Calculated properties

Ni1 Pt4 in I4/m / DFT (r2SCAN) / cell volume V (Z = 2) 145.7 Å³